Calculated properties

crystal, symmetry, case, theory, remark, metastable (1−/2−) double acceptor level above the valence band [eV]
monoclinic HfO2, P21/c, Lu on Hf's site next to Sr on Hf's site, DFT (r2SCAN), the host may rearrange around Lu_Hf–Sr_Hf(-1), 0.93